1. La2CrTaN5 [P21]: r²SCAN energy above hull 96 meV/atom, cohesive energy 6.13 eV/atom, density 7.79 g/cm³, formation energy with spin-orbit coupling -1.320 eV/atom
2. Ti2VIr [P42/mmc]: r²SCAN elastic constant (C11) 316 GPa, elastic constant (C12) 116 GPa, elastic constant (C13) 145 GPa, elastic constant (C33) 357 GPa, elastic constant (C44) 58.1 GPa, elastic constant (C66) 75.2 GPa
3. rock-salt BaTe [Fm-3m]: r2SCAN+rVV10 mean phonon frequency (Ba) 81 cm-1, mean phonon frequency (Te) 82 cm-1
4. δ-germanium disulphide, 300 K: r2SCAN+rVV10 cubic forces at classical thermal displacements percent of harmonic 16, four phonon percent of heat carrying phonons scattering 10, tunnelling percent of conductivity 11
5. PuGa2 [P6/mmm], (10-10) facet, half a plane of Pu termination above Ga: r²SCAN work function 2.90 eV
6. Sc2S3 (discandium trisulfide) [C2/m], n-type carriers: r2SCAN+SOC Seebeck coefficient at 900 K (doping 1e+18 per cm³) -665 μV/K, Seebeck coefficient at 900 K (doping 1e+19 per cm³) -470 μV/K, Seebeck coefficient at 900 K (doping 1e+20 per cm³) -275 μV/K, Seebeck coefficient at 900 K (doping 1e+21 per cm³) -103 μV/K
7. Fe2Si3 [P-4c2]: r²SCAN volume 11.7 Å³/atom
8. Bi4Ir6O19 [I23]: r²SCAN mean Bader basin volume (Bi) 18.1 Å³, mean Bader basin volume (Ir) 11.2 Å³, mean Bader basin volume (O) 11.8 Å³
9. Pd6ZnAl3 [P21/m]: r²SCAN resistivity times mean free path along worst axis 22.9 ×10⁻¹⁶ Ω m²
10. La3MgAl2O9 [P-3m1]: r²SCAN volume 11.2 Å³/atom
11. Cd2SnSiP4 [I-4]: r²SCAN strongest Raman line 304 cm-1, strongest Raman line percent of area 37, strongest Raman line efficiency 2700 ×10⁻⁹ per cm per sr, total Raman efficiency 7300 ×10⁻⁹ per cm per sr, mean electronic permittivity 10.09
12. a-Al2O3 with a La3Tc overlayer: r2SCAN with HSE06 band edges (remark: a learned potential made the glass; doubtful) hole barrier 4.858 eV